First-principles data

Calculations on hexagonal InLiO₂ (space group P6₃/mmc, No. 194) with AM05 yield a volume of the conventional unit cell (Z = 2) of 111.1 Å³ and a volume per atom of 13.89 Å³.